First-principles data

DFT-r2SCAN run on KCu3S2 (space group C2/m, No. 12) finished: crystallographic density Dx = 4.58 g/cm3, decomposition energy ΔEd (compound minus competing phases) = 23 meV/atom, cohesive energy per atom = 3.65 eV per atom; vs lab value: density 4.46 g/cm³ (CsAg3S2 type, X-ray density, X-ray diffraction)
DFT-r2SCAN run on Na2Ca5O5 (space group I4/mmm, No. 139) finished: crystallographic density Dx = 2.67 g/cm3, decomposition energy ΔEd (compound minus competing phases) = 91 meV/atom, cohesive energy per atom = 4.82 eV per atom, N(EF) = 0.10 per eV per atom
r²SCAN+rVV10 run on Au2HgP2 (space group Cmcm, No. 63) finished: crystallographic density Dx = 10.57 g/cm3, decomposition energy ΔEd (compound minus competing phases) = -72 meV/atom, cohesive energy per atom = 3.26 eV per atom, N(EF) = 0.01 per eV per atom
r²SCAN+D4 run on H2S3O4Cl8 (space group C2, No. 5) finished: crystallographic density Dx = 1.88 g/cm3
DFT-r2SCAN run on Ca3Ni4Ga4 (space group I-43m) finished: crystallographic density Dx = 5.35 g/cm3, cohesive energy per atom = 3.80 eV per atom, N(EF) = 0.40 per eV per atom
DFT-r2SCAN run on Ca2Pt2Sb (space group C2/c, No. 15) finished: crystallographic density Dx = 8.82 g/cm3, decomposition energy ΔEd (compound minus competing phases) = 22 meV/atom, cohesive energy per atom = 4.69 eV per atom, N(EF) = 0.39 per eV per atom
DFT-r2SCAN run on Rb2Po2O5 (space group Pba2, No. 32) finished: crystallographic density Dx = 6.44 g/cm3, cohesive energy per atom = 3.58 eV per atom
DFT-r2SCAN run on Ca2LaH2F5 (space group Imm2) finished: crystallographic density Dx = 4.12 g/cm3, decomposition energy ΔEd (compound minus competing phases) = 58 meV/atom, cohesive energy per atom = 4.99 eV per atom
DFT-r2SCAN run on Heusler MgNi2In finished: crystallographic density Dx = 7.44 g/cm3, cohesive energy per atom = 3.54 eV per atom, N(EF) = 0.57 per eV per atom
DFT-r2SCAN run on Al2ReN4 (space group Fd-3m, No. 227) finished: crystallographic density Dx = 7.01 g/cm3, cohesive energy per atom = 5.56 eV per atom, N(EF) = 0.166 per eV per atom
DFT-r2SCAN run on Cs2Rb6Sb2O9 (space group C2/m, No. 12) finished: crystallographic density Dx = 4.21 g/cm3, cohesive energy per atom = 3.52 eV per atom
DFT-PBE run on Ti2OsPd (space group Fm-3m, No. 225) finished: crystallographic density Dx = 10.62 g/cm3, decomposition energy ΔEd (compound minus competing phases) = 70 meV/atom, cohesive energy per atom = 6.23 eV per atom, N(EF) = 1.08 per eV per atom
DFT-PBE run on cubic Laves phase HfZn2 finished: crystallographic density Dx = 10.35 g/cm3, decomposition energy ΔEd (compound minus competing phases) = 15 meV/atom, cohesive energy per atom = 3.09 eV per atom, N(EF) = 0.77 per eV per atom
r²SCAN+rVV10 run on CsTl3I4 (space group Cmmm, No. 65) finished: crystallographic density Dx = 5.72 g/cm3, decomposition energy ΔEd (compound minus competing phases) = 43 meV/atom, cohesive energy per atom = 2.66 eV per atom
DFT-r2SCAN run on YPt3Si2 (space group P6/mmm, No. 191) finished: crystallographic density Dx = 11.99 g/cm3, cohesive energy per atom = 6.00 eV per atom, N(EF) = 0.59 per eV per atom
DFT-r2SCAN run on LiC2N3 (space group Cmc2_1, No. 36) finished: crystallographic density Dx = 3.28 g/cm3, decomposition energy ΔEd (compound minus competing phases) = 460 meV/atom, cohesive energy per atom = 5.06 eV per atom